Calculations on Mg2TiS4 (Cmmm) (start: r²SCAN) with derived from G0W0@r2SCAN yield a calculated abs(E_g(G0W0) − 1.7 eV) of 0.09 eV.